Q: What does r2SCAN give for La5Pt6 [Cmmm]?
A: The energy above the convex hull is 14 meV per atom, the cohesive energy Ec is 6.12 eV atom⁻¹, the DOS at the Fermi level is 0.66 per eV per atom, the γ_bare is 17.1 mJ/(mol K²), the D_calc is 11.37 g/cm3 and the heat of formation with spin-orbit effects included is -1.187 eV atom⁻¹.

Task: estimate the r²SCAN+U result for cubic FrMo2O6 [Fd-3m].
Answer: energy above the convex hull 46 meV per atom, DOS at the Fermi level 0.09 per eV per atom, γ_bare 1.89 mJ/(mol K²), D_calc 6.14 g/cm3 and heat of formation with spin-orbit effects included -2.023 eV atom⁻¹

Q: What does r2SCAN give for cubic TaMn4Zn [F-43m]?
A: The energy above the convex hull is 152 meV per atom, the cohesive energy Ec is 3.66 eV atom⁻¹, the DOS at the Fermi level is 0.53 per eV per atom, the γ_bare is 7.50 mJ/(mol K²), the D_calc is 9.67 g/cm3 and the heat of formation with spin-orbit effects included is 0.061 eV atom⁻¹.

Task: estimate the PBEsol+DMFT result for orthorhombic RuCoAl [Cmcm] (under biaxial strain of -1.6% in the (001) plane).
Answer: Sommerfeld coefficient 37.14 mJ/(mol K²)

Q: What does r2SCAN give for Sc5InSi2 [I4/mcm]?
A: The energy above the convex hull is 22 meV per atom, the cohesive energy Ec is 4.67 eV atom⁻¹, the DOS at the Fermi level is 0.68 per eV per atom, the γ_bare is 12.80 mJ/(mol K²) and the D_calc is 3.90 g/cm3.

Q: What does r2SCAN give for monoclinic SrBiCuOSe2 [P2_1/m]?
A: The constant-volume heat capacity at 50 K is 63.0 J/(mol K), the constant-volume heat capacity at 100 K is 105.0 J/(mol K), the constant-volume heat capacity at 200 K is 131.4 J/(mol K), the constant-volume heat capacity at 298 K is 140.4 J/(mol K), the constant-volume heat capacity at 600 K is 147.0 J/(mol K) and the constant-volume heat capacity at 1000 K is 148.8 J/(mol K).

Task: estimate the PBEsol+DMFT result for Co3Ni [P-6m2].
Answer: Sommerfeld coefficient 55.16 mJ/(mol K²)

Q: What does r2SCAN give for tetragonal MnNiPd14 [P4/mmm]?
A: The energy above the convex hull is 12 meV per atom, the cohesive energy Ec is 4.17 eV atom⁻¹, the DOS at the Fermi level is 1.05 per eV per atom, the γ_bare is 39.8 mJ/(mol K²) and the D_calc is 11.33 g/cm3.

Q: What does r²SCAN+rVV10 give for tetragonal Al2SbP [P-4m2]?
A: The phonon contribution to the entropy (T = 50 K) is 10.4 J/(mol K), the phonon contribution to the entropy (T = 100 K) is 32.0 J/(mol K), the phonon contribution to the entropy (T = 200 K) is 73.6 J/(mol K), the phonon contribution to the entropy (T = 298 K) is 106.0 J/(mol K), the phonon contribution to the entropy (T = 600 K) is 170.4 J/(mol K) and the phonon contribution to the entropy (T = 1000 K) is 220.4 J/(mol K).

Q: What does r²SCAN+rVV10 give for Al0.65Si0.35O1.12N0.37 glass (remark: a learned potential made the glass)?
A: The phonon entropy at 300 K is 1.52 k_B per atom and the ZPE is 97.8 meV per atom.

Q: What does r2SCAN give for cubic ScTiZn2 [Fm-3m]?
A: The energy above the convex hull is 39 meV per atom, the cohesive energy Ec is 3.21 eV atom⁻¹, the DOS at the Fermi level is 0.46 per eV per atom, the γ_bare is 4.36 mJ/(mol K²) and the D_calc is 5.46 g/cm3.

Q: What does r²SCAN+rVV10 give for trigonal Mg3BiSb [P3m1]?
A: The phonon contribution to the entropy (T = 50 K) is 32.0 J/(mol K), the phonon contribution to the entropy (T = 100 K) is 78.5 J/(mol K), the phonon contribution to the entropy (T = 200 K) is 148.0 J/(mol K), the phonon contribution to the entropy (T = 298 K) is 194.5 J/(mol K), the phonon contribution to the entropy (T = 600 K) is 279.0 J/(mol K) and the phonon contribution to the entropy (T = 1000 K) is 342.5 J/(mol K).

Q: What does r2SCAN give for trigonal potassium tellurite (K2TeO3) [P-3]?
A: The phonon contribution to the entropy (T = 50 K) is 26.4 J/(mol K), the phonon contribution to the entropy (T = 100 K) is 72.6 J/(mol K), the phonon contribution to the entropy (T = 200 K) is 142.2 J/(mol K), the phonon contribution to the entropy (T = 298 K) is 190.2 J/(mol K), the phonon contribution to the entropy (T = 600 K) is 285.0 J/(mol K) and the phonon contribution to the entropy (T = 1000 K) is 358.8 J/(mol K).

Q: What does r²SCAN+rVV10 give for MgIn2SnAs4 [I-42m]?
A: The phonon contribution to the entropy (T = 50 K) is 44.0 J/(mol K), the phonon contribution to the entropy (T = 100 K) is 111.2 J/(mol K), the phonon contribution to the entropy (T = 200 K) is 218.4 J/(mol K), the phonon contribution to the entropy (T = 298 K) is 291.2 J/(mol K), the phonon contribution to the entropy (T = 600 K) is 425.6 J/(mol K) and the phonon contribution to the entropy (T = 1000 K) is 526.4 J/(mol K).

Task: estimate the PBEsol+DMFT result for monoclinic Nb2Zr2B3 [C2/m].
Answer: Sommerfeld coefficient 6.419 mJ/(mol K²)

Q: What does r2SCAN give for tetragonal Ti2MoFe [P4/mmm]?
A: The energy above the convex hull is 85 meV per atom, the cohesive energy Ec is 5.00 eV atom⁻¹, the DOS at the Fermi level is 1.06 per eV per atom, the γ_bare is 9.96 mJ/(mol K²) and the D_calc is 6.98 g/cm3.

Q: What does r²SCAN, harmonic, at constant volume give for tetragonal ReRu2GaGe4 [P-4n2]?
A: The r2SCAN harmonic phonon heat capacity at 298 K is 185.6 J/(mol K).

Q: What does r2SCAN give for Ce6Mg23Sn [Fm-3m]?
A: The cohesive energy Ec is 2.34 eV atom⁻¹, the DOS at the Fermi level is 0.72 per eV per atom, the γ_bare is 50.7 mJ/(mol K²) and the D_calc is 3.22 g/cm3.

Q: What does PET-OMat, harmonic, on a structure that the potential relaxed and DFT didn't give for orthorhombic Cu4IrO4 [Immm]?
A: The ω_upper/ω_lower of the lowest phonon gap (MLIP, 1 if none) is 1.44, the MLIP zero-point energy E_ZPE is 57.5 meV per atom and the vibrational entropy at 298 K from a machine-learning potential is 224.1 J/(mol K).

Q: What does PBEsol+DMFT give for rhombohedral Fe2Sb3 [R-3c] (ε_biax = +1.5% in the (0001) plane, all other strains zero)?
A: The Sommerfeld coefficient is 18.220 mJ/(mol K²).

Task: estimate the PBEsol+DMFT result for cubic Ni6BSn2 (111) [Fm-3m] (d_slab = 8.7 Å).
Answer: Sommerfeld coefficient 16.650 mJ/(mol K²)

Task: estimate the PET-OMAD-S (machine-learned potential) result for rhombohedral TaNb2N3 [R32].
Answer: min. optical phonon freq. at Γ (imag. as negative) 227.0 1/cm, average linear thermal expansion coefficient at 300 K 5.408 ×10⁻⁶ K⁻¹, in-plane (⊥ c) coefficient of linear thermal expansion at 300 K 5.806 ×10⁻⁶ K⁻¹, c-axis coefficient of thermal expansion (CTE) at 300 K 4.612 ×10⁻⁶ K⁻¹, Grüneisen constant γ at 300 K 1.661 and Cp (300 K) 114.18 J/(mol K)

Task: estimate the r²SCAN+rVV10 result for Si0.49N0.11H0.4 glass (ρ = 1.806 g/cm³) (remark: a learned potential made the glass).
Answer: phonon entropy at 300 K 1.64 k_B per atom and ZPE 134 meV per atom

Q: What does PBEsol+DMFT give for Co4ZrTaSi4 [Cmmm] (-1.6% biaxial strain in the (001) plane)?
A: The Sommerfeld coefficient is 12.80 mJ/(mol K²).

Task: estimate the r2SCAN result for Zn2Ge3O8 [C2/m].
Answer: constant-volume heat capacity at 50 K 25 J/(mol K), constant-volume heat capacity at 100 K 81 J/(mol K), constant-volume heat capacity at 200 K 176 J/(mol K), constant-volume heat capacity at 298 K 234 J/(mol K), constant-volume heat capacity at 600 K 296 J/(mol K) and constant-volume heat capacity at 1000 K 313 J/(mol K)

Q: What does r2SCAN give for double perovskite La2CuIrO6 [P2_1/c]?
A: The energy above the convex hull is 22 meV per atom, the cohesive energy Ec is 5.89 eV atom⁻¹, the DOS at the Fermi level is 0.19 per eV per atom, the γ_bare is 4.5 mJ/(mol K²), the D_calc is 8.32 g/cm3 and the heat of formation with spin-orbit effects included is -2.309 eV atom⁻¹.

Task: estimate the r2SCAN result for tetragonal FeNi6As [P4/mmm].
Answer: energy above the convex hull 40 meV per atom, cohesive energy Ec 4.55 eV atom⁻¹, DOS at the Fermi level 0.77 per eV per atom, γ_bare 14.48 mJ/(mol K²) and D_calc 9.05 g/cm3

Task: estimate the r2SCAN result for orthorhombic Pd6PtCu5 [Cmmm].
Answer: energy above the convex hull 22 meV per atom, cohesive energy Ec 4.24 eV atom⁻¹, DOS at the Fermi level 0.73 per eV per atom, γ_bare 20.6 mJ/(mol K²), D_calc 11.71 g/cm3 and heat of formation with spin-orbit effects included -0.094 eV atom⁻¹

Q: What does r²SCAN+rVV10 give for monoclinic Tl(NH3)2Cl [C2/c]?
A: The constant-volume heat capacity at 50 K is 51 J/(mol K), the constant-volume heat capacity at 100 K is 85 J/(mol K), the constant-volume heat capacity at 200 K is 119 J/(mol K), the constant-volume heat capacity at 298 K is 136 J/(mol K), the constant-volume heat capacity at 600 K is 166 J/(mol K) and the constant-volume heat capacity at 1000 K is 191 J/(mol K).

Q: What does r²SCAN+rVV10 give for hexagonal La3CuGaSe7 [P6_3]?
A: The energy above the convex hull is 23 meV per atom, the cohesive energy Ec is 4.89 eV atom⁻¹, the DOS at the Fermi level is 0.47 per eV per atom, the γ_bare is 13.4 mJ/(mol K²) and the D_calc is 6.05 g/cm3.

Task: estimate the r2SCAN result for rhombohedral Mg4PtAu [R-3m].
Answer: energy above the convex hull 76 meV per atom, cohesive energy Ec 3.21 eV atom⁻¹, DOS at the Fermi level 0.33 per eV per atom, γ_bare 4.74 mJ/(mol K²), D_calc 6.45 g/cm3 and heat of formation with spin-orbit effects included -0.545 eV atom⁻¹

Q: What does r2SCAN give for monoclinic AgIn6Sn2 [C2/m]?
A: The energy above the convex hull is 94 meV per atom, the cohesive energy Ec is 2.57 eV atom⁻¹, the DOS at the Fermi level is 0.43 per eV per atom, the γ_bare is 9.00 mJ/(mol K²), the D_calc is 7.15 g/cm3 and the heat of formation with spin-orbit effects included is 0.073 eV atom⁻¹.